Computed values

| compound | space group | case | method | remark | result |
|---|---|---|---|---|---|
| Ti5Bi2As2 (titanium bismuth arsenide) | #64 | - | r2SCAN | - | average Bader volume per Ti atom 11.9 Å3; average Bader volume per Bi atom 33.4 Å3; average Bader volume per As atom 22.7 Å3 |
| NbPtSi/3C-SiC (001) | - | - | r2SCAN with HSE06 band edges | this method failed its lab check | n-SBH 0.47 eV; p-SBH 1.75 eV |
| Cu6NbVTe8 (copper niobium vanadium telluride) | #111 | substitutional F on the Te site (F_Te), 4n site at (0.25, 0.25, 0.37) | r2SCAN+rVV10 with HSE06 band edges | - | emission FWHM at 300 K for electron capture in charge state +1 0.17 eV |
| ordered BaPt3Sn0.5Si0.5 | #12 | - | r2SCAN | - | Ba 5p electron count per atom (filled states) 6.0; occupied Ba 5p band center relative to the Fermi level -13.32 eV; Pt 5d electron count per atom (filled states) 9.2; occupied Pt 5d band center relative to the Fermi level -3.12 eV; Sn 5s electron count per atom (filled states) 1.4; occupied Sn 5s band center relative to the Fermi level -8.31 eV |
| Rh-Ag-Zn compound RhAg2Zn5 | #139 | - | r2SCAN | - | bulk modulus B 125 GPa |
| Zn2SeS | P3m1 | Mn on Zn's site, site 1b at 1/3 2/3 0.48, in the growth that favours it most | r2SCAN with HSE06 band edges | - | formation energy at the VBM for charge state -1 3.51 eV |
| P6/mmm TaB2(10-11) on C2/c Y2SiO5(20-1) | - | - | r2SCAN+rVV10 with HSE06 band edges | this method failed a lab check: a barrier's change between two metals on one substrate | n-SBH 2.39 eV; p-SBH 4.17 eV |
| PbAlRuO6 (lead aluminum ruthenium oxide) | #163 | - | r2SCAN | - | spacing between the uppermost valence band and the next one of like spin 0.00 eV |
| Mg3Ir4Sn | Pmmm | - | r2SCAN | metallic, and in good metals electrons carry most of the heat | Pugh's ratio B/G 1.84; longitudinal sound velocity 4.80 km s⁻¹; shear sound velocity 2.70 km s⁻¹; Debye-averaged speed of sound 3.00 km s⁻¹; Debye temperature (Θ_D) 360 K; glass limit of κ_lat 0.92 W m-1 K-1 |
| TaSeS | #160 | (2,2) superlattice | r2SCAN+D3(BJ) | - | crystal density 7.747 g/cm3; avg. NN distance r_NN 2.528 Å; a-axis length 3.424 Å; unit-cell edge length c 36.99 Å; average distance from S to its 3 nearest neighbors 2.477 Å; average distance from Se to its 3 nearest neighbors 2.580 Å |
| Gd-Ni-Ga compound Gd3Ni6Ga2 | #229 | - | r2SCAN | - | average volume per atom 16 Å³/atom |
| NiGaO3 | P63/mmc | -1% biaxial strain in the (11-20) plane | PBEsol | - | lowest zone-center optical phonon frequency (negative if imaginary) 88.77 1/cm |
| CdPtGeO5 | C2/c | Co on Pt's site | HSE06 | - | transition level ε(0/-) measured from the VBM 0.32 eV; transition level ε(0/-) measured down from the CBM 2.04 eV; transition level ε(-/2-) measured from the VBM 1.68 eV; transition level ε(-/2-) measured down from the CBM 0.68 eV |
| Ti2Mn | I4/mmm | - | r2SCAN | - | modulus of rigidity (G) 39 GPa |
| Ba2AgAuP2 (barium silver gold phosphide) | #187 | - | r2SCAN+rVV10 | - | average Bader volume per Ba atom 25.7 Å3; average Bader volume per Ag atom 22.7 Å3; average Bader volume per Au atom 26.1 Å3; average Bader volume per P atom 26.5 Å3 |
| cubic ZrN (100)/A15 Nb3Au (100) interface | - | - | r2SCAN+rVV10 | - | work of separation per unit area 2.78 J m⁻²; shortest distance across the interface 2.23 Å; contact potential across the interface -2.42 eV |
| C4H14CaN2O7 | #2 | - | r2SCAN+rVV10 | - | C 2p electron count per atom (filled states) 2.3; C 2p-band center vs. VBM (occupied states) -5.19 eV; O 2p electron count per atom (filled states) 4.9; O 2p-band center vs. VBM (occupied states) -3.19 eV; N 2p electron count per atom (filled states) 4.1; N 2p-band center vs. VBM (occupied states) -3.86 eV |
| CsLaHgS3 | Cmcm | - | r2SCAN+rVV10 | - | Hg 5d-band center vs. VBM (occupied states) -6.20 eV; S 3p electron count per atom (filled states) 4.9; S 3p-band center vs. VBM (occupied states) -1.29 eV |
| Co-Pt-Pd compound CoPt3Pd4 | #12 | keeping the CoPt3Ni4 lattice | r2SCAN | - | density of states within about 0.2 eV of the Fermi energy 1.010 states/eV per atom; DOS spin polarization near E_F -20.75 %; largest single-site spin moment (m_max) 2.180 μ_B |
| Cs2MoI4Cl2 | P-1 | - | r2SCAN+U+rVV10 shifted to the HSE06 gap | - | computed E_onset − E_g 0.09 eV; direct-transition absorption coefficient α(589 nm) 2.3 per μm; ideal solar cell efficiency for a 0.5 μm thick absorber with direct absorption only 5.9 % |
| Sb2Te2S | R-3m | - | HSE06+D3 | - | computed energy gap 0.1 eV |
| Cu2ZnSiTe2S2 | #42 | - | r2SCAN | - | Pugh's ratio B/G 2.17; longitudinal sound velocity 4.60 km s⁻¹; shear sound velocity 2.45 km s⁻¹; Debye-averaged speed of sound 2.74 km s⁻¹; Debye temperature (Θ_D) 291 K; glass limit of κ_lat 0.67 W m-1 K-1 |
| LaMgIrO6 (lanthanum magnesium iridium oxide) | #149 | - | r2SCAN | - | average volume per atom 13 Å³/atom |
| AgBiSeS | P63mc | electrons | HSE06+SOC | - | maximum PF/τ at 300 K 3.5 ×10¹⁰ W/(m K² s); maximum PF/τ at 600 K 10 ×10¹⁰ W/(m K² s); maximum PF/τ at 900 K 17 ×10¹⁰ W/(m K² s) |
| HfTi2C3 (hafnium titanium carbide) | #71 | N interstitial (N_i) | r2SCAN | - | partial atomic volume of a single added N atom 10.8 Å3; change in total magnetic moment of the cell on adding one N atom 0.00 μ_B |
| BaLaCuSe3 (barium lanthanum copper selenide) | #62 | at a temperature of 300 K | r2SCAN+rVV10 | - | median mean free path Λ of thermal energy carriers 19 nm; median group speed of heat-conducting phonon modes 1.6 km s⁻¹; median lifetime of the phonons responsible for heat conduction 12 ps |
| Pb2US4I | #12 | - | r2SCAN+rVV10 | - | highest spin moment in any atom-centred sphere 1.20 μ_B |
| Cu2Th3S7 (copper thorium sulfide) | #173 | - | r2SCAN | - | E_f -1.8 eV/atom |
| Na3CrH6 (sodium chromium hydride) | #12 | - | HSEsol | - | computed energy gap 4.3 eV |
| Fe-Co compound Fe5Co2 | #139 | - | r2SCAN | - | magnetization M 2.5 Bohr magnetons per atom |
| ordered TaGe0.5Si1.5 | #38 | - | r2SCAN | - | average volume per atom 15 Å³/atom |
| ordered CdTe0.8Se0.2 | #82 | - | r2SCAN+rVV10 | - | bulk modulus B 45 GPa |